Calculated properties

hexagonal Al3BC3 (P63cm, no. 185) by DFT-r2SCAN => electrons per atom (filled shells, Al 3p) 1.4, electrons per atom (filled shells, B 2p) 2.0, electrons per atom (filled shells, C 2p) 3.9, band centre from the valence band top (filled shells, C 2p) -3.23 eV
tetragonal MnCr4Ta5 (P4/mmm, no. 123) by DFT-r2SCAN => formation energy 0.04 eV/atom
cubic Ru7U4Ge6 (Im-3m, no. 229) by DFT-r2SCAN => computed band gap 0.00 eV
hexagonal Sc2SbS (P-6m2, no. 187) by DFT-r2SCAN => resistivity from phonons at 300 K (in the basal plane) 30.58 μΩ cm, resistivity from phonons at 300 K (along c) 38.42 μΩ cm, electron-phonon coupling constant λ 0.254, electrons' mean free path at 300 K 6.574 nm
triclinic SrAgS2O8 (P-1, no. 2) by DFT-r2SCAN => shear modulus 24.6 GPa, Young's modulus 64.5 GPa, Poisson ratio 0.31, density 4.24 g/cm³, hydrostatic bulk modulus 52.3 GPa, universal anisotropy index 1.1
hexagonal Mo2GeB (P63/mmc, no. 194) by DFT-r2SCAN => mean Bader basin volume (Mo) 13.8 Å³, mean Bader basin volume (Ge) 16.9 Å³, mean Bader basin volume (B) 9.6 Å³
tetragonal GaMnMgO4 (P4122, no. 91) by r2SCAN+U => nearest neighbours (Mn–O) 1.93 Å, nearest neighbours (Ga–O) 1.94 Å, nearest neighbours (Mg–O) 1.96 Å
orthorhombic Sr4NF5 (Immm, no. 71) by DFT-HSE06 => computed band gap 2.73 eV